{"formula": "BaPdThTe3", "sg": "Cmcm", "xc": "r2SCAN+rVV10", "band center ε_5f − E_VBM of occupied Th states [eV]": -1.72, "Te 5s orbital occupancy per atom": 1.7, "band center ε_5s − E_VBM of occupied Te states [eV]": -11.23, "Te 5p orbital occupancy per atom": 4.7, "band center ε_5p − E_VBM of occupied Te states [eV]": -2.97}
{"formula": "monoclinic CdNaTe2Tl", "sg": "C2/m", "xc": "r2SCAN+rVV10", "band center ε_5s − E_VBM of occupied Te states [eV]": -10.63, "Te 5p orbital occupancy per atom": 4.9, "band center ε_5p − E_VBM of occupied Te states [eV]": -1.88}
{"formula": "monoclinic GaMnSe3Tl", "sg": "P2_1/m", "xc": "r2SCAN+rVV10", "band center ε_4s − E_VBM of occupied Ga states [eV]": -8.14, "Ga 4p orbital occupancy per atom": 1.7, "Se 4p orbital occupancy per atom": 4.6, "band center ε_4p − E_VBM of occupied Se states [eV]": -3.35}
{"formula": "orthorhombic Fr2NpPd3S6", "sg": "Fmmm", "xc": "r2SCAN+rVV10", "band center ε_3p − E_VBM of occupied S states [eV]": -2.47}
{"formula": "Pb2I3Cl", "sg": "P-3m1", "xc": "r2SCAN+rVV10", "band center ε_3p − E_VBM of occupied Cl states [eV]": -2.49}
{"formula": "rhombohedral silver bismuth sulphide (AgBiS2)", "sg": "R-3m", "xc": "r2SCAN+rVV10", "band center ε_3p − E_VBM of occupied S states [eV]": -2.41}
{"formula": "monoclinic CuKP2Se5", "sg": "P2_1/c", "xc": "r2SCAN+rVV10", "band center ε_4p − E_VBM of occupied Se states [eV]": -2.99}
{"formula": "La3MnGaS7", "sg": "P63", "xc": "r2SCAN", "band center ε_4s − E_VBM of occupied Ga states [eV]": -7.92, "Ga 4p orbital occupancy per atom": 1.7, "S 3p orbital occupancy per atom": 4.8, "band center ε_3p − E_VBM of occupied S states [eV]": -2.43}
{"formula": "Cs2PbCrBr6", "sg": "I4/mmm", "xc": "r2SCAN+U+rVV10", "band center ε_3d − E_VBM of occupied Cr states [eV]": -2.75, "Br 4p orbital occupancy per atom": 5.6, "band center ε_4p − E_VBM of occupied Br states [eV]": -3.49}
{"formula": "AgCrZrS4", "sg": "Imma", "xc": "r2SCAN", "band center ε_3p − E_VBM of occupied S states [eV]": -3.07}
{"formula": "orthorhombic GdMnRbSe3", "sg": "Cmcm", "xc": "r2SCAN+rVV10", "band center ε_3d − E_VBM of occupied Mn states [eV]": -2.51, "Se 4p orbital occupancy per atom": 4.9, "band center ε_4p − E_VBM of occupied Se states [eV]": -1.95}
{"formula": "Na2Cr2SnS6", "sg": "C2/m", "xc": "r2SCAN", "band center ε_3p − E_VBM of occupied S states [eV]": -2.19}
{"formula": "monoclinic K2MgNp2Se6", "sg": "C2/m", "xc": "r2SCAN+rVV10", "band center ε_4p − E_VBM of occupied Se states [eV]": -1.55}
{"formula": "monoclinic AuBaLaSe3", "sg": "P2_1/m", "xc": "r2SCAN+rVV10", "band center ε_5d − E_VBM of occupied Au states [eV]": -3.68, "Se 4p orbital occupancy per atom": 4.9, "band center ε_4p − E_VBM of occupied Se states [eV]": -2.40}
{"formula": "trigonal Cl6HfHg3Se2", "sg": "P-3m1", "xc": "r2SCAN+rVV10", "band center ε_3p − E_VBM of occupied Cl states [eV]": -1.69}
{"formula": "tetragonal CuIn5Te8", "sg": "P-42m", "xc": "r2SCAN+rVV10", "band center ε_5s − E_VBM of occupied Te states [eV]": -11.17, "Te 5p orbital occupancy per atom": 4.3, "band center ε_5p − E_VBM of occupied Te states [eV]": -2.66}